First-principles data

Q: What does r²SCAN give for InScY2 (space group Imm2, orthorhombic)?
A: The mean Bader charge (In) is -2.12 e.

Q: What does r²SCAN give for In3TiZr2 (space group Cmmm, orthorhombic)?
A: The mean Bader charge (Zr) is 0.88 e, the mean Bader charge (Ti) is 0.83 e and the mean Bader charge (In) is -0.86 e.

Task: estimate the r²SCAN result for CaGa2IrNi (space group I-4m2, tetragonal).
Answer: mean Bader charge (Ca) 1.42 e, mean Bader charge (Ni) -0.24 e, mean Bader charge (Ir) -1.18 e and mean Bader charge (Ga) 0.00 e

Q: What does r²SCAN+rVV10 give for La3ScSb5 (space group P63/mcm)?
A: The mean Bader charge (La) is 1.49 e, the mean Bader charge (Sc) is 1.50 e and the mean Bader charge (Sb) is -1.20 e.

Task: estimate the r²SCAN result for F5LiTi (space group C2/c, monoclinic).
Answer: mean Bader charge (Li) 0.92 e, mean Bader charge (Ti) 2.56 e and mean Bader charge (F) -0.70 e

Q: What does r²SCAN+U give for Fe3MnO16P4 (space group Pmn21, orthorhombic)?
A: The mean Bader charge (Mn) is 1.94 e, the mean Bader charge (Fe) is 2.03 e, the mean Bader charge (P) is 3.88 e and the mean Bader charge (O) is -1.47 e.

Task: estimate the r²SCAN result for CuGaGe2La (space group I-4m2, tetragonal).
Answer: mean Bader charge (La) 1.46 e, mean Bader charge (Cu) -0.10 e, mean Bader charge (Ga) 0.15 e and mean Bader charge (Ge) -0.75 e

Task: estimate the r²SCAN result for NpOs2U3 (space group Cm, monoclinic).
Answer: mean Bader charge (U) 0.61 e, mean Bader charge (Np) 0.43 e and mean Bader charge (Os) -1.13 e

Task: estimate the r²SCAN+U result for YAm3Ti4O12 (space group P1).
Answer: mean Bader charge (Y) 2.24 e, mean Bader charge (Am) 1.77 e, mean Bader charge (Ti) 2.19 e and mean Bader charge (O) -1.36 e

Q: What does r²SCAN+U give for Ag3Cu2F7 (space group I4/mmm, tetragonal)?
A: The mean Bader charge (Ag) is 0.81 e, the mean Bader charge (Cu) is 1.45 e and the mean Bader charge (F) is -0.76 e.

Q: What does r²SCAN give for La2Ni4PdGa3 (space group P-4m2)?
A: The mean Bader charge (La) is 1.52 e, the mean Bader charge (Ni) is -0.50 e, the mean Bader charge (Pd) is -0.67 e and the mean Bader charge (Ga) is -0.12 e.

Task: estimate the r²SCAN result for PdRu3Y2 (space group R-3m, rhombohedral).
Answer: mean Bader charge (Y) 1.63 e, mean Bader charge (Ru) -0.77 e and mean Bader charge (Pd) -0.96 e

Task: estimate the r²SCAN result for LaMgPdSn2 (space group I-4m2, tetragonal).
Answer: mean Bader charge (La) 1.48 e, mean Bader charge (Mg) 1.55 e, mean Bader charge (Pd) -0.97 e and mean Bader charge (Sn) -1.03 e

Task: estimate the r²SCAN result for GaRh3V12 (space group Pmmm, orthorhombic).
Answer: mean Bader charge (V) 0.60 e, mean Bader charge (Rh) -2.02 e and mean Bader charge (Ga) -1.16 e

Q: What does r²SCAN+U give for TlNi(SO4)2 (space group C2/m)?
A: The mean Bader charge (Tl) is 0.92 e, the mean Bader charge (Ni) is 1.57 e, the mean Bader charge (S) is 4.09 e and the mean Bader charge (O) is -1.33 e.

Q: What does r²SCAN give for F6IrNa3 (space group P21/c, monoclinic)?
A: The mean Bader charge (Na) is 0.91 e, the mean Bader charge (Ir) is 1.70 e and the mean Bader charge (F) is -0.74 e.

Q: What does r²SCAN give for Ca2PtRuSn4 (space group Amm2, orthorhombic)?
A: The mean Bader charge (Ca) is 1.38 e, the mean Bader charge (Ru) is -1.07 e, the mean Bader charge (Pt) is -1.54 e and the mean Bader charge (Sn) is -0.04 e.

Q: What does r²SCAN give for CrNiRhRu (space group Pmmm, orthorhombic)?
A: The mean Bader charge (Cr) is 0.91 e, the mean Bader charge (Ni) is -0.10 e, the mean Bader charge (Ru) is -0.24 e and the mean Bader charge (Rh) is -0.57 e.

Task: estimate the r²SCAN result for Cu2GdLuO2Te2 (space group P4mm, tetragonal).
Answer: mean Bader charge (Gd) 2.03 e, mean Bader charge (Lu) 2.12 e, mean Bader charge (Cu) 0.24 e, mean Bader charge (O) -1.40 e and mean Bader charge (Te) -0.91 e

Task: estimate the r²SCAN result for HoZn2 (space group Imma).
Answer: mean Bader charge (Ho) 1.52 e and mean Bader charge (Zn) -0.76 e

Task: estimate the r²SCAN result for Ag4Sb (space group I4/m, tetragonal).
Answer: mean Bader charge (Ag) 0.00 e and mean Bader charge (Sb) -0.01 e

Q: What does r²SCAN give for NiRuSb2Zr2 (space group I-42d, tetragonal)?
A: The mean Bader charge (Zr) is 1.57 e, the mean Bader charge (Ni) is -0.88 e, the mean Bader charge (Ru) is -1.27 e and the mean Bader charge (Sb) is -0.50 e.

Q: What does r²SCAN+rVV10 give for Cd2InNaTe4 (space group I-42m, tetragonal)?
A: The mean Bader charge (Na) is 0.82 e, the mean Bader charge (Cd) is 0.62 e, the mean Bader charge (In) is 0.86 e and the mean Bader charge (Te) is -0.73 e.

Q: What does r²SCAN+U give for CrFeNiO4 (space group P21, monoclinic)?
A: The mean Bader charge (Ni) is 1.34 e, the mean Bader charge (Fe) is 1.91 e, the mean Bader charge (Cr) is 1.86 e and the mean Bader charge (O) is -1.27 e.

Task: estimate the r²SCAN+rVV10 result for PuS2Tl (space group P63/mmc, hexagonal).
Answer: mean Bader charge (Tl) 0.60 e, mean Bader charge (Pu) 1.81 e and mean Bader charge (S) -1.20 e

Q: What does r²SCAN+rVV10 give for EuF12Sb2 (space group C2, monoclinic)?
A: The mean Bader charge (Eu) is 1.83 e, the mean Bader charge (Sb) is 3.36 e and the mean Bader charge (F) is -0.71 e.

Q: What does r²SCAN give for CrMoW (space group Amm2, orthorhombic)?
A: The mean Bader charge (W) is -0.22 e, the mean Bader charge (Mo) is -0.05 e and the mean Bader charge (Cr) is 0.27 e.

Task: estimate the r²SCAN+rVV10 result for C6H6N4O3Pb (space group P21/c, monoclinic).
Answer: mean Bader charge (Pb) 1.50 e, mean Bader charge (C) 0.46 e, mean Bader charge (O) -1.27 e, mean Bader charge (N) -0.52 e and mean Bader charge (H) 0.28 e

Task: estimate the r²SCAN result for Mn2Nb (space group Fd-3m, cubic).
Answer: mean Bader charge (Nb) 0.62 e and mean Bader charge (Mn) -0.31 e

Q: What does r²SCAN give for CrSe4Ti2 (space group C2/m, monoclinic)?
A: The mean Bader charge (Cr) is 1.15 e, the mean Bader charge (Ti) is 1.55 e and the mean Bader charge (Se) is -1.06 e.

Task: estimate the r²SCAN result for Ba8In3Ga2 (space group Cmmm).
Answer: mean Bader charge (Ba) 1.04 e, mean Bader charge (In) -1.48 e and mean Bader charge (Ga) -1.95 e

Q: What does r²SCAN give for Ag2Cu3Pd2 (space group C2/m, monoclinic)?
A: The mean Bader charge (Pd) is -0.29 e, the mean Bader charge (Cu) is 0.17 e and the mean Bader charge (Ag) is 0.04 e.